{"formula": "Cu2 O4 W1", "sg": "P-1", "case": "Fe_Cu, Wyckoff site 2i, x = 0.22, y = 0.7, z = 0.4", "xc": "r2SCAN with HSE06 band edges", "full width at half maximum of the emission band at 300 K for hole capture at charge 0 [eV]": 0.33}
{"formula": "Ba3 Ca2 N6 Si2", "sg": "C2/c", "case": "V_Si", "xc": "r2SCAN with HSE06 band edges", "full width at half maximum of the emission band at 300 K for hole capture at charge +1 [eV]": 0.44}
{"formula": "Hf7 O16 Zr1", "sg": "P1", "case": "Al_Zr", "xc": "r2SCAN with HSE06 band edges", "remark": "further charges may be stable", "emission FWHM at 300 K for electron capture in charge state 0 [eV]": 0.73}
{"formula": "Ba4 In2 Se5 Te2", "sg": "P4/mbm", "case": "Mg_In", "xc": "r2SCAN+rVV10 with HSE06 band edges", "remark": "further charges may be stable", "emission FWHM at 300 K for electron capture in charge state 0 [eV]": 0.37}
{"formula": "β-hafnium molybdate", "sg": "C2/c", "case": "Nb_Hf", "xc": "r2SCAN with HSE06 band edges", "remark": "further charges may be stable", "full width at half maximum of the emission band at 300 K for hole capture at charge 0 [eV]": 0.60}
{"formula": "YScO3", "sg": "Pnma", "case": "Mg on Sc's site", "xc": "r2SCAN with HSE06 band edges", "emission FWHM at 300 K for electron capture in charge state 0 [eV]": 0.64}
{"formula": "beta-silicon carbide", "case": "Co_i", "xc": "r2SCAN with HSE06 band edges", "full width at half maximum of the emission band at 300 K for hole capture at charge 0 [eV]": 0.41}
{"formula": "ferroelectric orthorhombic hafnium oxide", "case": "Ag_Hf", "xc": "hybrid DFT (HSE06)", "emission FWHM at 300 K for electron capture in charge state -2 [eV]": 0.68}